Computed values

When the scandium indium sulfide ScIn5S4 in #6 is calculated with r2SCAN+rVV10, the unit cell volume is 1774 Å³ and the number of atoms in the cell is 70. When Au1 F6 Sb1 in #148 is calculated with DFT (PBEsol), the cell volume (hexagonal axes, 24 atoms) is 414.0 Å³ and the volume per atom is 17.25 Å³. We ran r2SCAN+rVV10 on Cs2MoO2S2 in P21/c and found that its conventional cell volume is 789.6 Å³ and its number of formula units Z is 4. We ran PET-MAD-S 1.6 (machine-learned potential) on Cd1 S2 Se1 Te1 Zn3 in #8 and found that its volume of the conventional unit cell is 765.7 Å³ and its number of formula units Z is 4. When Mg3N in P6322 is calculated with DFT (r2SCAN), the unit cell volume (8 atoms) is 128.8 Å³. We ran r2SCAN+U on the titanium oxide TiO2 in #12 and found that its conventional cell volume is 987.0 Å³, its number of atoms in the cell is 84 and its volume per atom is 11.75 Å³. We ran PBE+D3(BJ) on the hafnium titanium bromide HfTiBr8 in #3 and found that its cell volume (10 atoms) is 308.0 Å³ and its volume per atom is 30.80 Å³. We ran MACE-MPA-0+D3(BJ) (machine-learned potential) on the lithium tantalum oxide LiTaO3 in #63 and found that its volume of the conventional unit cell is 286.0 Å³ and its number of atoms in the cell is 20. We ran PBE0 on ThSi2-type USi2 and found that its unit-cell volume is 226.7 Å³ and its number of formula units Z is 4. When O6 P1 Sc1 Zn2 in #15 is calculated with DFT (r2SCAN), the cell volume (Z = 4) is 461.2 Å³ and the volume per atom is 11.53 Å³. We ran DFT (r2SCAN) on intermetallic CuAl in #99 and found that its volume of the unit cell is 105.8 Å³, its number of formula units Z is 4 and its volume per atom is 13.22 Å³. We ran DFT (r2SCAN) on intermetallic ThSc3Ru4 in #166 and found that its volume of the conventional unit cell (hexagonal axes, 24 atoms) is 422.2 Å³. We ran DFT-LDA on the sodium rhodium mercury silicide Na4Rh2HgSi in #160 and found that its cell volume (hexagonal axes, 24 atoms) is 402.1 Å³ and its volume per atom is 16.75 Å³. When Al1 Li1 O8 Se2 in #12 is calculated with SevenNet-0 (machine-learned potential), the cell volume is 299.2 Å³, the number of formula units Z is 2 and the volume per atom is 12.47 Å³. We ran DFT (r2SCAN) on the tantalum vanadium oxide Ta3VO8 in #10 (remark: doubtful) and found that its unit cell volume is 139.3 Å³ and its number of atoms in the cell is 12. When the gallium indium nitride Ga5In3N8 in #156 is calculated with r2SCAN+rVV10, the cell volume is 205.0 Å³, the number of formula units Z is 1 and the volume per atom is 12.82 Å³. We ran DFT (PBE) on intermetallic CsAl7 in #166 and found that its unit-cell volume (hexagonal axes, 48 atoms) is 1204 Å³ and its volume per atom is 25.09 Å³. We ran DFT-LDA on C1 S1 Sc4 Se2 in #119 and found that its unit cell volume is 269.8 Å³ and its number of formula units Z is 2. When intermetallic Sc2RuNi in #123 is calculated with DFT (PBEsol), the volume of the conventional unit cell is 62.25 Å³ and the number of atoms in the cell is 4. We ran DFT (PBE) on the lithium zinc nitride LiZnN in #215 and found that its volume of the unit cell is 124.6 Å³ and its number of atoms in the cell is 12. We ran DFT (r2SCAN) on the praseodymium ruthenium silicide PrRuSi in #129 and found that its volume of the unit cell is 125.7 Å³ and its number of formula units Z is 2. We ran r2SCAN+rVV10 on intermetallic Zr4CuNi in #97 and found that its cell volume (Z = 2) is 221.3 Å³. When intermetallic Ba2CoGa in #160 is calculated with vdW-DF-cx, the conventional cell volume (hexagonal axes) is 380.8 Å³ and the number of atoms in the cell is 12. We ran DFT (PBEsol) on As1 Ga2 In2 Sb3 in #38 and found that its cell volume V (16 atoms) is 479.5 Å³. When the beryllium copper sulfide BeCuS2 in #115 is calculated with MACE-MPA-0 (machine-learned potential), the volume of the unit cell (4 atoms) is 65.15 Å³. When the niobium vanadium nitride Nb8V3N12 in #166 is calculated with DFT (r2SCAN), the unit cell volume (hexagonal axes, 69 atoms) is 716.2 Å³ and the volume per atom is 10.38 Å³. We ran DFT (PBEsol) on the magnesium zirconium oxide Mg3Zr2O7 in #36 and found that its volume of the conventional unit cell (Z = 4) is 542.9 Å³. When intermetallic BaLa2Co in #160 is calculated with r2SCAN+rVV10, the cell volume V (hexagonal axes, 12 atoms) is 433.9 Å³. When intermetallic Co2Pt2NiAl5 in #38 is calculated with DFT (r2SCAN), the cell volume V is 256.8 Å³ and the number of atoms in the cell is 20. When Al1 B2 O6 Y1 in #148 is calculated with DFT (r2SCAN), the volume of the unit cell (hexagonal axes, Z = 3) is 292.2 Å³ and the volume per atom is 9.740 Å³. When Cl1 H2 Lu1 O2 in #62 is calculated with r2SCAN+D4, the conventional cell volume (Z = 4) is 271.7 Å³ and the volume per atom is 11.32 Å³. When Al4Te4BrClI2 in P1 is calculated with rev-vdW-DF2, the cell volume is 418.6 Å³, the number of atoms in the cell is 12 and the volume per atom is 34.88 Å³.